DFT results

C14H20N2NaO2P (#9) by r2SCAN+rVV10 -> ΔE_hull 213 meV per atom, E_coh 4.57 eV/atom, volumetric mass density 1.32 g/cc
ScIn2F5 (#15) by r2SCAN -> ΔE_hull 55 meV per atom, E_coh 4.66 eV/atom, volumetric mass density 4.21 g/cc
NaCa2CeO4 (#139) by r2SCAN+U -> ΔE_hull 24 meV per atom, volumetric mass density 4.42 g/cc
Cs2LiGaBi2 (#72) by r2SCAN+rVV10 -> ΔE_hull 0.0 meV per atom, E_coh 2.41 eV/atom, volumetric mass density 5.81 g/cc, formation energy E_f calculated with spin–orbit coupling (SOC) -0.516 eV/atom
CaAl2Ge2O8 (#147) by r2SCAN -> ΔE_hull 42 meV per atom, E_coh 5.72 eV/atom, volumetric mass density 3.43 g/cc
Sr2C3 (#43) by r2SCAN -> ΔE_hull 22 meV per atom, E_coh 5.44 eV/atom, volumetric mass density 3.72 g/cc
KLiCdSe2 (P3m1) by r2SCAN+rVV10 -> ΔE_hull 0.0 meV per atom, E_coh 3.04 eV/atom, volumetric mass density 4.09 g/cc
Li2CrVO4 (#12) by r2SCAN+U -> ΔE_hull 2 meV per atom, volumetric mass density 4.24 g/cc